Q: What does PBEsol+DMFT give for tetragonal Au2Ti (space group I4/mmm) (+1.6% uniaxial deformation along [100])?
A: The Sommerfeld coefficient γ is 8.175 mJ/(mol K²).

Q: What does PBEsol+DMFT give for the (11-20) facet of trigonal Rh2SrO6 (space group P-31m) (10.4 Å thin film)?
A: The Sommerfeld coefficient γ is 32.805 mJ/(mol K²).

Q: What does r2SCAN give for K3LiSi4 (space group Pnma)?
A: The constant-volume heat capacity at 50 K is 68.0 J/(mol K), the constant-volume heat capacity at 100 K is 120.0 J/(mol K), the constant-volume heat capacity at 200 K is 164.8 J/(mol K), the constant-volume heat capacity at 298 K is 180.8 J/(mol K), the constant-volume heat capacity at 600 K is 194.4 J/(mol K) and the constant-volume heat capacity at 1000 K is 197.6 J/(mol K).

Q: What does r2SCAN give for trigonal AlCo2Si2 (space group P-3m1)?
A: The convex hull distance ΔE_hull is 31 meV/atom, the atomisation energy per atom is 4.93 eV/atom, the Fermi-level density of states is 0.28 per eV per atom, the unenhanced Sommerfeld coefficient γ is 3.30 mJ/(mol K²) and the density is 5.55 g/cm3.

Q: What does r2SCAN give for cubic Ga3Y2La3O12 (space group Ia-3d)?
A: The vib. entropy (50 K) is 26 J/(mol K), the vib. entropy (100 K) is 104 J/(mol K), the vib. entropy (200 K) is 276 J/(mol K), the vib. entropy (298 K) is 422 J/(mol K), the vib. entropy (600 K) is 730 J/(mol K) and the vib. entropy (1000 K) is 974 J/(mol K).

Q: What does r2SCAN+rVV10 give for melt-quenched amorphous C0.47Si0.46H0.07 (2.672 g/cc) (remark: a learned potential made the glass)?
A: The lattice vibrational entropy at 300 K is 1.21 k_B per atom and the zero-point vibrational energy is 111 meV/atom.

Task: estimate the r2SCAN+rVV10 result for monoclinic CuC10N3H9Cl2 (space group C2).
Answer: constant-volume heat capacity at 50 K 60 J/(mol K), constant-volume heat capacity at 100 K 115 J/(mol K), constant-volume heat capacity at 200 K 188 J/(mol K), constant-volume heat capacity at 298 K 252 J/(mol K), constant-volume heat capacity at 600 K 403 J/(mol K) and constant-volume heat capacity at 1000 K 497 J/(mol K)

Q: What does PET-OMAD-S (machine-learned potential) give for anti-Ruddlesden–Popper Ca4As2O (space group I4/mmm)?
A: The S at 298.15 K is 229.53 J/(mol K).

Task: estimate the r2SCAN result for orthorhombic Ru3MoP2 (space group Pmc2_1).
Answer: convex hull distance ΔE_hull 0.0 meV/atom, atomisation energy per atom 5.76 eV/atom, Fermi-level density of states 0.34 per eV per atom, unenhanced Sommerfeld coefficient γ 4.80 mJ/(mol K²) and density 9.61 g/cm3

Q: What does r2SCAN give for Ce4Tm11S22 (space group C2/m)?
A: The convex hull distance ΔE_hull is 0.0 meV/atom, the Fermi-level density of states is 0.08 per eV per atom, the unenhanced Sommerfeld coefficient γ is 7.0 mJ/(mol K²), the density is 6.04 g/cm3 and the net magnetic moment excluding Tm 4f moments is 0.00 μB per formula unit.

Q: What does PBEsol+DMFT give for tetragonal AlPt2TiSr (space group I-4m2)?
A: The Sommerfeld coefficient γ is 15.495 mJ/(mol K²).

Task: estimate the r2SCAN result for CdPbPAs (space group I212121).
Answer: lowest zone-centre optic mode frequency (negative when imaginary) 43.21 cm^-1, mean linear thermal expansivity at 300 K 5.405 ppm/K, mode-averaged Grüneisen parameter at T = 300 K 0.617, C_p(300 K) 94.48 J/(mol K) and S at 298.15 K 158.92 J/(mol K)